When Ni<sub>2</sub>Li (P-3m1) is calculated with PBEsol (remark: doubtful; another spin order may be lower), the total magnetic moment is 0.74 μB/formula unit.